Calculated properties

Meep, on r²SCAN gives hexagonal LiPt2Sn3 in P6_3/mmc a dense-line contrast of the mask of 92.9 % and a two-pitch best-focus delta of the mask of 10.4 nm.
Meep, on r²SCAN gives cubic DyZrHg2 in Fm-3m a dense-line contrast of the mask of 94.4 % and a two-pitch best-focus delta of the mask of 9.2 nm.